Calculated properties

At the SOGGA level, MnAgCuAl (F$\bar{4}$3m, no. 216) (remark: another spin order may be lower) shows a magnetic moment of 3.62 μB/formula unit. According to PBEsol+SOC, FeNi$_{7}$ (Fm$\bar{3}$m, no. 225) has a net moment per formula unit of 7.11 μB. At the PBE+U level, Fe3Ag2TeO8 (P-1) (remark: another spin order may be lower) shows a net magnetic moment of 4.00 μB/formula unit. At the r²SCAN level, RuIrAg$_{2}$Al$_{5}$ (Pmm2, no. 25) (remark: another spin order may be lower) shows a net moment of 1.63 μB/formula unit.